Q: What does r²SCAN+U with the gap of HSE06, with independent particles give for Li4Co3Sn3Sb2O16 (Cm, monoclinic) (gap: HSE06, wavelength: 193, period: 100, width: 30, height: 150)?
A: The film refractive index at 193 nm is 2.11 and the 193 nm k value of the film is 0.50.

Q: What does r2SCAN meta-GGA give for LaAgZn2 (Cmcm)?
A: The 5d-projected electron count per La site in the occupied bands is 2.8, the normalized first moment of the occupied La 5d projected density of states about E_F is -2.06 eV, the 4f-projected electron count per La site in the occupied bands is 0.2, the normalized first moment of the occupied La 4f projected density of states about E_F is -1.49 eV, the 4d-projected electron count per Ag site in the occupied bands is 9.8 and the normalized first moment of the occupied Ag 4d projected density of states about E_F is -5.20 eV.

Task: estimate the r²SCAN+rVV10 result for C12H30Cl2N2NiO6 (P-1, triclinic).
Answer: saturation magnetization 0.055 T

Task: estimate the r2SCAN meta-GGA result for Zr2NbRu5Si2 (P4/mbm).
Answer: bare plasma frequency ω_pl 2.67 eV, RMS Fermi velocity 3.04 ×10⁵ m/s, electrical resistivity times electron MFP 22.7 ×10⁻¹⁶ Ω m², ω_p,min 0.71 eV, ω_p,max 4.51 eV and product of resistivity and electron mean free path along the most favourable axis 8.19 ×10⁻¹⁶ Ω m²

Task: estimate the r2SCAN meta-GGA result for La2Pd5Si2 (P4/mmm, tetragonal).
Answer: ρλ along the worst axis 21.7 ×10⁻¹⁶ Ω m²

Task: estimate the r2SCAN meta-GGA result for Zn5Ga2 (Ibam).
Answer: 3d-projected electron count per Zn site in the occupied bands 10, normalized first moment of the occupied Zn 3d projected density of states about E_F -7.78 eV, 4s-projected electron count per Ga site in the occupied bands 1.5, normalized first moment of the occupied Ga 4s projected density of states about E_F -5.81 eV, 4p-projected electron count per Ga site in the occupied bands 2.7 and normalized first moment of the occupied Ga 4p projected density of states about E_F -4.05 eV

Task: estimate the r²SCAN+rVV10 with HSE06 band edges result for the tetragonal TiAl3(112)/rhombohedral GeTe(11-20) interface, fit 2 (remark: this method failed a lab check: a barrier's change between two metals on one substrate).
Answer: n-SBH 0.732 eV

Q: What does MACE-MPA-0 (machine-learned potential) give for MnCo3 (R-3m, rhombohedral)?
A: The lowest optical-branch frequency at the BZ center (negative for an imaginary mode) is 105.5 cm^-1.

Q: What does r²SCAN+U give for ZnCoF6 (R-3, rhombohedral) (at T = 600 K)?
A: The median MFP of heat-carrying phonons is 8.7 nm, the median group velocity of heat-carrying phonons is 3.2 km/s and the median lifetime of heat-carrying phonons is 2.9 ps.

Q: What does r2SCAN meta-GGA give for Mg3Pt2Al (Fd-3m)?
A: The closest Pt–Al contact distance is 2.61 angstrom and the closest Mg–Pt contact distance is 2.70 angstrom.

Q: What does PET-OMAD-S (machine-learned potential) give for AgAl (Pmma, orthorhombic)?
A: The incompressibility is 100 GPa.

Q: What does r²SCAN+rVV10 give for K2Pd2UTe4 (C2/m, monoclinic)?
A: The magnetic moment per atom is 0.03 μB/atom.

Q: What does r2SCAN meta-GGA give for SrAg2SnSe3S (P1, triclinic)?
A: The r²SCAN bandgap excluding SOC is 0.28 eV.

Q: What does r²SCAN+U give for FrMnAlF6 (Imma)?
A: The T_MFA is 26 K, the Curie–Weiss temperature is -26 K, the magnon band width is 2.7 meV, the spin-wave velocity along the fastest direction is 1.5 km/s and the slowest spin-wave velocity v_sw is 0.19 km/s.

Task: estimate the HSE06 hybrid DFT result for a Ga vacancy defect (Vac_Ga) in Sr5Ga6O14 (P21/c, monoclinic) (4e site (0.39, 0.06, 0.21)).
Answer: transition level (-/3-) above E_v 2.55 eV and transition level (-/3-) below E_c 2.22 eV

Task: estimate the the RPA on the bulk modulus (on r²SCAN's orbitals) result for Ti3IrO (Cmcm, orthorhombic).
Answer: bulk modulus in the random-phase approximation 202 GPa

Task: estimate the r²SCAN+rVV10 result for Cu3(TeO3)2F2 (C2/m, monoclinic).
Answer: theoretical E_g^dir 1.24 eV and theoretical band gap with SOC 1.21 eV

Task: estimate the r2SCAN meta-GGA result for Hf3Pd4Si4 (Immm, orthorhombic).
Answer: volume 15.9 Å³ per atom

Task: estimate the r2SCAN meta-GGA result for Ag2B2SeS3 (C2, monoclinic) (at T = 600 K).
Answer: third- to second-order force ratio F_3/F_2 in percent at classical thermal displacements 24, four-phonon percentage of the total scattering rate of heat-carrying phonons 32 and tunnelling contribution as a percentage of thermal conductivity 37

Q: What does r²SCAN+rVV10 give for hexagonal NiSb(10-11) on a rhombohedral RbNdO2(10-14) substrate?
A: The shortest interfacial contact distance is 1.82 angstrom and the interface dipole Δ is 2.41 eV.

Task: estimate the HSE06 hybrid DFT result for Rb2CePaTe4 (P2/m).
Answer: theoretical E_g 0.00 eV

Task: estimate the DFT-LDA result for CsRb2Na3As2 (R-3m, rhombohedral) (remark: doubtful: the cell and its end members may not have kept one structure).
Answer: excess enthalpy over a mechanical mixture of R-3m Cs3Na3As2 and R-3m Rb3Na3As2 -11.16 meV per atom

Task: estimate the r2SCAN meta-GGA result for CaLaCu2 (P21/m, monoclinic).
Answer: Cu–Cu nearest-neighbor distance 2.53 angstrom, closest La–Cu contact distance 2.94 angstrom and closest Ca–Cu contact distance 3.05 angstrom

Task: estimate the r2SCAN meta-GGA result for Pt on top of a-Al2O3 (remark: a learned potential made the glass).
Answer: work function of the separated electrode 5.420 eV and unrelaxed W_ad 1.113 J/m2

Task: estimate the r2SCAN meta-GGA result for Rb4OsO4 (C2/m, monoclinic).
Answer: cohesive energy with SOC 3.87 eV per atom

Q: What does r2SCAN meta-GGA give for BaZn2As2 (P-3m1, trigonal)?
A: The square root of the per-axis mean-square displacement (MSD) of Ba at 0 K is 0.039 angstrom, the square root of the per-axis mean-square displacement (MSD) of Zn at 0 K is 0.049 angstrom and the square root of the per-axis mean-square displacement (MSD) of As at 0 K is 0.042 angstrom.

Q: What does r2SCAN meta-GGA give for largely disordered WY on top of a-HfO2, interfacial oxygen 2 nm⁻² (remark: a learned potential made the glass; this method failed its lab check)?
A: The gate electrode EWF is 3.422 eV.

Task: estimate the r²SCAN with HSE06 band edges result for a Re2P contact to AlGaN2(000-1) (remark: this method failed its lab check).
Answer: n-SBH 1.49 eV and p-SBH 2.69 eV

Q: What does r²SCAN+rVV10 give for Rb4PaNp3Te8 (R-3m, rhombohedral)?
A: The density of states at the Fermi level is 0.24 per eV per atom.

Q: What does r2SCAN meta-GGA give for Gd5Ge3C (P63/mcm, hexagonal)?
A: The V_zz at the Ge nucleus is 14.6 ×10²¹ V/m², the EFG asymmetry parameter η at the Ge site is 0.19, the magnitude of e²qQ/h at the Ge site is 69.4 MHz, the max. NQR freq. (Ge) is 11.5 MHz, the V_zz at the C nucleus is -0.94 ×10²¹ V/m² and the EFG asymmetry parameter η at the C site is 0.04.

Task: estimate the r2SCAN meta-GGA result for MgZrSn (Pnma, orthorhombic).
Answer: imaginary part of the dielectric constant due to interband transitions at 0.5 eV 47, imaginary part of the dielectric constant due to interband transitions at 0.75 eV 31, imaginary part of the dielectric constant due to interband transitions at 1 eV 28, imaginary part of the dielectric constant due to interband transitions at 1.25 eV 27, imaginary part of the dielectric constant due to interband transitions at 1.5 eV 23 and imaginary part of the dielectric constant due to interband transitions at 2 eV 17

Task: estimate the r²SCAN+rVV10 result for EuGa2Se2S2 (Cccm, orthorhombic).
Answer: energy above hull (E_hull) 17 meV per atom, cohesive energy of the solid 4.13 eV per atom and ρ 5.01 g/cm³